Computed values

[r2SCAN] rubidium chlorate (R3m): shear modulus = 11.5 GPa, Young's modulus = 29.1 GPa, Poisson ratio = 0.26, density = 3.24 g/cm³, hydrostatic bulk modulus = 19.4 GPa, universal anisotropy index = 0.72; vs experimental value: density = 3.184 g/cm³ (293 K)
[r2SCAN+rVV10] HoOBr (P4/nmm): shear modulus = 31 GPa, Young's modulus = 75 GPa
[r2SCAN+rVV10] Ga4Tb3Pr2 (Pnma): shear modulus = 32 GPa, Young's modulus = 82 GPa
[r2SCAN+rVV10] PdRh3Ba8 (R-3m): shear modulus = 6.6 GPa, Young's modulus = 16.8 GPa, Poisson ratio = 0.28, density = 5.04 g/cm³, hydrostatic bulk modulus = 10.2 GPa, universal anisotropy index = 2.0